SrGd2ZnSe5 in I4/mcm was studied in PBE+U, where its unit cell volume equals 918.0 Å³, its number of formula units Z equals 4 and its volume per atom equals 25.50 Å³.
Li₃SbO₄ in I4/mmm, no. 139 was studied in vdW-DF2, where its unit cell volume equals 167.8 Å³ and its number of atoms in the cell equals 16.
Within PET-OMat-S (machine-learned potential), Si₃GeS₄Se₄ in P1, no. 1 is found to have a unit cell volume of 314.3 Å³ and a number of formula units Z of 1.
Within DFT-PBEsol, MnFeCo2Pt6 in P21/m (remark: not the ground state) is found to have a unit cell volume of 275.0 Å³ and a number of atoms in the cell of 20.
Within MACE-MPA-0+D3(BJ) (machine-learned potential), KGaC₂O₆ in R3̄, no. 148 is found to have a unit cell volume (hexagonal axes, Z = 3) of 363.5 Å³.
rock-salt ScAs in Fm-3m was studied in r²SCAN+rVV10, where its unit cell volume equals 162.6 Å³ and its number of formula units Z equals 4.
Within rev-vdW-DF2, GeBi₂Te₄ in I4̄m2, no. 119 is found to have a unit cell volume of 469.1 Å³, a number of atoms in the cell of 14 and a volume per atom of 33.51 Å³.
RuCoNiSi₆ in Imm2, no. 44 was studied in DFT-PBEsol, where its unit cell volume (18 atoms) equals 242.0 Å³.